Formula	Space group	Case	measured	Method	Theoretical band gap E_g [eV]
ZrTiSSe3	Pm	-	-	TM	0.00
cubic Pd3Se4Ti	P-43m, #215	-	-	HSE06	0.00
tetragonal Ga4InLiRh4	P4/m, #83	-	-	HSE06	0.00
CaLa3Pt2Si2	Cm	-	-	HSE06	0.00
moissanite-6H (CSi)	-	-	band gap = 3.0 eV (6H, 298 K)	GW (G₀W₀@HSE06)	3.19
VNbCN	P4/nmm	-	-	HISS+SOC	0.00
Ba2CdSn2O7	I4/mmm	at 10 GPa	-	WC	1.85
monoclinic CuGaMo2O8	C2/c, #15	-	-	HSE06	1.22
trigonal Ta2Ti4W3	P-3m1, #164	-	-	LAK	0.00
tetragonal Au2Cu(001) surface	I4/mmm, #139	film thickness 16.5 Å	-	AM05	0.00
tetragonal Ba2CdF2S2	P-4m2, #115	-	-	HSE06	3.35
monoclinic C15H10CsNO4	P2_1, #4	-	-	HSE06	2.86
rhombohedral Bi2Pb3Se4Te2	R-3m, #166	-	-	HSE06+D3	0.50
Ca2Al2Se5	P-3m1	-	-	r2SCAN+rVV10	1.34
tetragonal Pd6SbSc	P4/mmm, #123	-	-	HSE06	0.00
orthorhombic ordered Mg0.5Zn0.5Se	Pmn2_1, #31	-	-	GW (G₀W₀@r2SCAN)	3.54